| compound | symmetry | functional | result |
|---|---|---|---|
| BaPd2Sb2 | P4/nmm | r2SCAN meta-GGA | zz component of the Ba electric-field-gradient tensor in its principal axis system 1.26 ×10²¹ V/m²; asymmetry parameter of the electric field gradient at Ba 0.00; modulus of the barium nuclear quadrupole coupling e²Qq/h 7.17 MHz; highest NQR transition frequency for Ba 3.59 MHz |
| PbZr3O4F6 | Fm-3m | r2SCAN meta-GGA | zz component of the Pb electric-field-gradient tensor in its principal axis system 0.00 ×10²¹ V/m²; zz component of the Zr electric-field-gradient tensor in its principal axis system 4.61 ×10²¹ V/m²; asymmetry parameter of the electric field gradient at Zr 0.00; modulus of the zirconium nuclear quadrupole coupling e²Qq/h 19.6 MHz; highest NQR transition frequency for Zr 5.89 MHz; zz component of the O electric-field-gradient tensor in its principal axis system 1.09 ×10²¹ V/m² |
| ZnCoIrO6 | P-31c | r2SCAN+U | zz component of the Zn electric-field-gradient tensor in its principal axis system 1.12 ×10²¹ V/m²; asymmetry parameter of the electric field gradient at Zn 0.62; modulus of the zinc nuclear quadrupole coupling e²Qq/h 3.29 MHz; highest NQR transition frequency for Zn 0.928 MHz; asymmetry parameter of the electric field gradient at Co 0.39 |
| HgLiRbS2 | I-4m2, tetragonal | r2SCAN+rVV10 | zz component of the Rb electric-field-gradient tensor in its principal axis system 0.22 ×10²¹ V/m²; asymmetry parameter of the electric field gradient at Rb 0.00; modulus of the rubidium nuclear quadrupole coupling e²Qq/h 0.699 MHz; highest NQR transition frequency for Rb 0.350 MHz; zz component of the Li electric-field-gradient tensor in its principal axis system -0.041 ×10²¹ V/m²; asymmetry parameter of the electric field gradient at Li 0.00 |